compound & space group & theory & result \\
\hline
MgSi2 & R-3m & PBEsol & volume of the conventional unit cell (hexagonal axes) 170.7 Å³; number of formula units Z 3; volume per atom 18.97 Å³ \\
ordered AlP0.5Sb0.5 & P-4m2 & PBEsol & volume of the conventional unit cell (4 atoms) 98.23 Å³ \\